Simulation summary

Q: What does r2SCAN, quasi-harmonic to first order give for BeW6O12 (R3)?
A: The mean linear thermal expansion coefficient at 300 K from r2SCAN is 3.6 ×10⁻⁶ K⁻¹, the mean αL (r²SCAN, 300–1000 K) is 4.7 ×10⁻⁶ K⁻¹, the Grüneisen γ (300 K, r²SCAN) is 0.67 and the thermal pressure coefficient αK_T at 300 K calculated with r²SCAN is 1.62 MPa/K.

Q: What does r2SCAN with HSE06 band edges give for the point defect Mn_{Mg} in ordered Mg0.5Cd0.5O (R-3m)?
A: The 300 K emission peak width (FWHM) for capture of a VBM hole by the +1 charge state is 0.63 eV.

Q: What does GGA-PBEsol give for Co2InBi2 (P21/m) (remark: doubtful)?
A: The mean density of states in a window of roughly ±0.2 eV centred on EF is 0.812 states/eV per atom.

Task: estimate the r²SCAN result for the point defect V_{Y} (q = 0) in YCr6Ge6 (Amm2) (Y-rich).
Answer: defect formation enthalpy ΔHf 3.12 eV

Task: estimate the r²SCAN result for Ga2Al2As2O9 (Pbam).
Answer: dNN(Ga–O) 1.77 Å, dNN(As–O) 1.82 Å and dNN(Al–O) 1.84 Å

Q: What does r2SCAN with HSE06 band edges give for Cd on Cu's site in stannite Cu2CdGeSe4 (I-42m) (in the growth that favours it most) (remark: further charges may be stable)?
A: The formation energy E_f of the defect with charge +1 for a Fermi level at the top of the valence band is -0.11 eV and the formation energy E_f of the defect with charge 0 for a Fermi level at the top of the valence band is 0.73 eV.

Task: estimate the PBEsol+DMFT result for SrMn2N3 (Cmcm) (-1.5% biaxial strain in the (010) plane).
Answer: maximum long-time d-shell magnetic moment in the paramagnetic phase 0.595 μB, maximum short-time (τ = 0) d-shell moment 1.988 μB and m*/m_band 1.686

Q: What does r2SCAN+U give for K2Co(NO2)2Cl2 (P-1)?
A: The effective mass of holes at an angle of 18° to [11−1] is 2.8 m_e and the effective mass of holes at an angle of 16° to [1−11] is 7.2 m_e.

Task: estimate the r²SCAN result for Ba2Fe2P2N (C2/m).
Answer: conduction-band effective mass normal to the (001) plane 0.77 m_e, effective electron mass in the b direction 1.6 m_e and effective mass of electrons along the crystallographic a axis 2.1 m_e

Task: estimate the r²SCAN result for Hf6Zn6N (Fd-3m).
Answer: bulk elastic modulus 124 GPa

Task: estimate the HSE06 result for MgCd2P2 (P-3m1).
Answer: calculated energy band gap 0.95 eV

Q: What does r2SCAN+rVV10 give for NiAs-type MgTe?
A: The stiffness matrix element C11 is 88.2 GPa, the stiffness matrix element C12 is 38.5 GPa, the stiffness matrix element C13 is 27.6 GPa, the stiffness matrix element C33 is 103 GPa and the stiffness matrix element C44 is 21.5 GPa.